Mg2SnTa2O9 in R-3c by HSE06 hybrid DFT => magnetic moment 0.00 μB/formula unit
Pd<sub>3</sub>Sc<sub>2</sub>S<sub>6</sub> in Im-3m by rev-vdW-DF2 => magnetic moment 0.00 μB/formula unit
MnW<sub>6</sub>O<sub>12</sub> in R-3 by r2SCAN meta-GGA (remark: the magnetic order is undecided) => magnetic moment 5.00 μB/formula unit
U<sub>2</sub>TlSe<sub>6</sub> in Immm by DFT-LDA (remark: other calculations of this phase find no net moment) => magnetic moment 3.50 μB/formula unit
NaTl2LuF6 in Fm-3m by HSE06 hybrid DFT => magnetic moment 0.00 μB/formula unit
Ta<sub>2</sub>NiRhBe<sub>2</sub> in Cmcm by r2SCAN meta-GGA => magnetic moment 0.00 μB/formula unit
FeCoSi in P-3m1 by r2SCAN meta-GGA => magnetic moment 3.0 μB/formula unit
SrFe<sub>2</sub>O<sub>4</sub> in R-3m by r2SCAN+U => magnetic moment 0.00 μB/formula unit
MnCu<sub>5</sub> in P2/m by LDA (VWN) (remark: another spin order may be lower) => magnetic moment 3.54 μB/formula unit
RaBaPt in F-43m by r2SCAN+rVV10 => magnetic moment 0.00 μB/formula unit
Pb3GeTe4 in Pm-3m by r2SCAN+rVV10 => magnetic moment 0.00 μB/formula unit
Mn2GeTaSe6 in P3m1 by r2SCAN+rVV10 (remark: the magnetic order is undecided) => magnetic moment 0.42 μB/formula unit
LaAl3Ge in P4/mmm by DFT (PBE) => magnetic moment 0.00 μB/formula unit
TaC in P63/mmc by DFT (PBE) => magnetic moment 0.00 μB/formula unit
CsLaZn<sub>3</sub>Te<sub>5</sub> in R3m by r2SCAN meta-GGA => magnetic moment 0.00 μB/formula unit
FeRhAu in P4/nmm by LDA (VWN) (remark: another spin order may be lower) => magnetic moment 2.83 μB/formula unit